## Ag2TiTeO6 [R3]
r2SCAN meta-GGA results
highest infrared-active longitudinal optical mode frequency: 688 cm^-1

## Al4Cr2O9 [P-3c1]
r²SCAN+U and HSE06 results
highest infrared-active longitudinal optical mode frequency: 848 cm^-1

## aluminum monoxycarbide [No. 115]
r2SCAN meta-GGA results
highest infrared-active longitudinal optical mode frequency: 956 cm^-1

## BLa3O9Te [No. 173]
r2SCAN meta-GGA results
highest infrared-active longitudinal optical mode frequency: 1336 cm^-1

## La6O12U [No. 148]
r2SCAN meta-GGA results
highest infrared-active longitudinal optical mode frequency: 611 cm^-1

## BiRbS2 [No. 166]
r²SCAN and r²SCAN+rVV10 results
highest infrared-active longitudinal optical mode frequency: 269 cm^-1

## ZnC8O4F4·4H2O [No. 2]
r²SCAN and r²SCAN+rVV10 results
highest infrared-active longitudinal optical mode frequency: 3758 cm^-1

## Ag2GeS3 [No. 36]
r2SCAN meta-GGA results
highest infrared-active longitudinal optical mode frequency: 438 cm^-1

## MgWO4 [Pbcn]
r2SCAN meta-GGA results
highest infrared-active longitudinal optical mode frequency: 894 cm^-1

## Al2BiSb [No. 122]
r²SCAN and r²SCAN+rVV10 results
highest infrared-active longitudinal optical mode frequency: 322 cm^-1

## Ni(BF4)F [C2/c]
r²SCAN+U and HSE06 results
highest infrared-active longitudinal optical mode frequency: 1175 cm^-1

## BiGaTe [No. 6]
r²SCAN and r²SCAN+rVV10 results
highest infrared-active longitudinal optical mode frequency: 234 cm^-1

## BeZnSi2As4 [I-4]
r2SCAN meta-GGA results
highest infrared-active longitudinal optical mode frequency: 515 cm^-1

## clinopyroxene CaGe2MgO6
r2SCAN meta-GGA results
highest infrared-active longitudinal optical mode frequency: 912 cm^-1

## potassium hexaiodotechnetate(IV) [No. 14]
r²SCAN+rVV10 and HSE06 results
highest infrared-active longitudinal optical mode frequency: 205 cm^-1

## CaAsP [C2]
r2SCAN meta-GGA results
highest infrared-active longitudinal optical mode frequency: 417 cm^-1